At the r2SCAN meta-GGA level, BiYCa<sub>2</sub>O<sub>6</sub> (space group #146) shows a V/N of 14.3 A^3/atom. According to r2SCAN meta-GGA, Sr<sub>2</sub>Pt<sub>4</sub>Ge<sub>3</sub>Bi (space group #115) has an ε″ (interband, 3 eV) of 6.6 and an ε″ (interband, 5 eV) of 7.6. At the DFT (PBEsol) level, Bi3O4Br (space group P4/mmm) shows a static dielectric constant ε<sub>0</sub> of 34.2. According to revPBE, Cr<sub>2</sub>N (space group #162) has a computed energy gap of 0.00 eV. Experiment gives Cr2N (P-31m) a band gap of 0 eV (metallic, no gap). At the HSE06 hybrid DFT level, MgAg<sub>2</sub>GeTe<sub>4</sub> (space group #82) shows a computed energy gap of 1.11 eV. According to HSE06 + SOC, holes in TiBi<sub>3</sub>Ag<sub>3</sub>S<sub>8</sub> (space group #166) has a maximum power factor per unit relaxation time (PF/τ) at 300 K of 10 ×10¹⁰ W/(m K² s), a maximum power factor per unit relaxation time (PF/τ) at 600 K of 27 ×10¹⁰ W/(m K² s) and a maximum power factor per unit relaxation time (PF/τ) at 900 K of 48 ×10¹⁰ W/(m K² s). At the r2SCAN meta-GGA level, TiLiRbO<sub>3</sub> (space group #63) shows a computed energy gap of 3.88 eV. According to HSE06 hybrid DFT, MnTa (space group #221) has a density of electronic states g(E) within roughly 0.2 eV on either side of the Fermi level of 0.169 states/eV per atom and an average Fermi velocity of 8.793 10⁵ m/s. At the r²SCAN+rVV10 with HSE06 band edges level, an In-on-Cd substitution (InCd) in ordered CdTe<sub>0.25</sub>Se<sub>0.75</sub> (space group #160) (site 3a at 0 0 0, in the growth that favours it most) shows a defect formation energy at the valence band maximum (q = +1) of -0.77 eV and a defect formation energy at the valence band maximum (q = 0) of 0.13 eV. At the HSE06 hybrid DFT level, TlNiCoMn (space group #216) (on the lattice of MnCoNiSn) shows a computed energy gap of 0.00 eV. At the r²SCAN+U level, KCu4F8 (space group C2/m) shows an average Bader volume per K atom of 20.3 Å³, an average Bader volume per Cu atom of 10.1 Å³ and an average Bader volume per F atom of 14.6 Å³. At the r2SCAN meta-GGA level, ReMgBa<sub>2</sub>N<sub>4</sub> (space group #11) shows a Ba-projected mean phonon frequency of 100 cm-1, a Mg-projected mean phonon frequency of 303 cm-1, a Re-projected mean phonon frequency of 190 cm-1 and a N-projected mean phonon frequency of 440 cm-1. According to r²SCAN+rVV10, C<sub>7</sub>H<sub>8</sub>O (space group #4) has an effective electron mass in the b direction of 0.90 mₑ, an electron mass 5° off the ab-plane normal of 2.4 mₑ and an effective mass m<sub>n</sub>* for electrons 5° away from the a axis of 25 mₑ. At the r2SCAN meta-GGA level, IrMn<sub>4</sub>W (space group #216) shows a bulk elastic modulus of 193 GPa. At the r²SCAN with HSE06 band edges level, Cr on a Si(100) substrate shows an electron barrier height of 0.491 eV and a hole barrier height of 0.628 eV. In experiments on Cr on Si, the Schottky barrier for electrons is 0.61 eV (n-type) and the Schottky barrier for holes is 0.5 eV (300 K, p-type, approximate). At the r²SCAN+U level, TaMn<sub>2</sub>Ba<sub>3</sub>O<sub>9</sub> (space group #12) shows an average partial charge on barium by Bader partitioning of 1.58 e, an average partial charge on manganese by Bader partitioning of 1.91 e, an average partial charge on tantalum by Bader partitioning of 2.94 e and an average partial charge on oxygen by Bader partitioning of -1.28 e. According to r²SCAN shifted to the HSE06 gap, HfGeO<sub>4</sub> (space group #141) has a static refractive index n(0) of 1.92, an ε<sub>∞</sub> of 3.70, a refractive index at 589 nm of 1.95, a Δn (long-wavelength limit) of 0.088, a birefringence at 589 nm of 0.091 and an Abbe coefficient of 52. According to r2SCAN meta-GGA, Nb<sub>3</sub>N<sub>2</sub> (space group #167) has an electron-phonon coupling strength of 0.71, a relative contribution of the three lowest phonon branches to λ of 19 %, a T<sub>c</sub> of 7.9 K, an anisotropic superconducting transition temperature of 8.5 K, a McMillan T<sub>c</sub> of 8.8 K and an Allen–Dynes T<sub>c</sub> of 9.1 K. At the r2SCAN meta-GGA level, post-perovskite PtCaO<sub>3</sub> (at 300 K) shows a lattice thermal conductivity κ<sub>L</sub> in the a direction of 47 W/mK, a lattice thermal conductivity κ<sub>l</sub> in the b direction of 12 W/mK and a κ<sub>lat</sub> (c axis) of 22 W/mK. According to r2SCAN meta-GGA, Ga<sub>3</sub>OsMg<sub>2</sub> (space group #166) has a V/N of 16.4 A^3/atom. At the r2SCAN meta-GGA level, Fe<sub>6</sub>ScGe<sub>6</sub> (space group #63) shows a Sc 3d PDOS per atom integrated over occupied states of 2.1, a band center ε_3d − E<sub>F</sub> of occupied Sc states of -2.57 eV, a Fe 3d PDOS per atom integrated over occupied states of 6.8, a band center ε_3d − E<sub>F</sub> of occupied Fe states of -2.97 eV, a Ge 4s PDOS per atom integrated over occupied states of 1.5 and a band center ε_4s − E<sub>F</sub> of occupied Ge states of -9.44 eV. At the r²SCAN+U, scaled to measurement level, SrSO<sub>4</sub> (space group #63) shows a Mn²⁺ emission energy (r2SCAN+U) of 2.53 eV. According to r²SCAN+rVV10, BaTe<sub>2</sub>(112) [I4/mcm] covered by Au(110) [Fm-3m] (remark: this method failed a lab check: work of separation) has a work of separation of 1.24 J/m². According to r2SCAN meta-GGA, La<sub>2</sub>CaB<sub>10</sub>O<sub>19</sub> (space group #5) has a frequency of the most intense Raman mode of 119 cm-1, an integrated intensity of the strongest Raman line as a percentage of the total of 8, a Raman scattering efficiency S of the strongest mode of 7.6 ×10⁻⁹ per cm per sr, a Raman efficiency (total) of 96 ×10⁻⁹ per cm per sr and an average high-frequency dielectric constant ε<sub>∞</sub> of 2.96. According to r2SCAN meta-GGA, Ga<sub>4</sub>ZnRh<sub>3</sub>La<sub>2</sub> (space group #115) has a zz component of the La electric-field-gradient tensor in its principal axis system of 5.00 ×10²¹ V/m², a quadrupole asymmetry parameter for lanthanum of 0.41, a La quadrupolar coupling constant C<sub>Q</sub> (absolute value) of 24.9 MHz, a highest NQR transition frequency for La of 5.24 MHz, a zz component of the Zn electric-field-gradient tensor in its principal axis system of 0.85 ×10²¹ V/m² and a quadrupole asymmetry parameter for zinc of 0.00. At the DFT-LDA level, Al<sub>3</sub>MgSr<sub>2</sub> (space group #8) shows a ΔH<sub>f</sub> of -0.27 eV/atom. At the r2SCAN meta-GGA level, amorphous Zn/W-doped SnO<sub>2</sub> (13 cation % Zn and 10 cation % W) (remark: a learned potential made the glass) shows a static dielectric constant ε<sub>0</sub> of 14.672. At the DFT (PBEsol) level, NbLuO<sub>4</sub> (space group #14) shows a lowest zone-center optical phonon frequency (negative if imaginary) of -118.8 cm-1, a direction-averaged optical dielectric constant of 5.630 and a static refractive index n(0) averaged over directions of 2.373. According to r2SCAN meta-GGA, Ni2AuZn3 (space group P4/mmm) has an ε″ (interband, 3 eV) of 12 and an ε″ (interband, 5 eV) of 7.9. According to r2SCAN meta-GGA, a neutral Ca-site vacancy (VCa) in CuIrCa<sub>2</sub>N (space group #123) (30-atom cell, from the pure elements) has a formation enthalpy of 2.71 eV. According to r²SCAN+U shifted to the HSE06 gap, Sr13Mn8O30 (space group P-1) has a principal refractive index at 589 nm (21° from b) of 1.78, a refractive index at 589 nm for light polarized at 34° to a of 2.04 and a n(589 nm) at 26° from c of 2.15. According to r2SCAN meta-GGA, HfPdZn2 (space group F-43m) has a N_5d(E<sub>F</sub>) of Hf in states/(eV·Hf atom) of 0.96, a N_4d(E<sub>F</sub>) of Pd in states/(eV·Pd atom) of 0.15 and a N_3d(E<sub>F</sub>) of Zn in states/(eV·Zn atom) of 0.014.